DFT results

According to r2SCAN, Sr2ZrTaO6 (C2/m, monoclinic) has a states at Fermi level with spin-orbit coupling of 0.22 per eV per atom.

According to r2SCAN+rVV10, a-Si0.53Mg0.47OxNy (N/(N+O) = 0.41) (remark: a learned potential made the glass) has a mean Born charge (Mg) of 2.05 e, a mean Born charge (N) of -2.22 e, a mean Born charge (O) of -1.89 e and a mean Born charge (Si) of 3.03 e.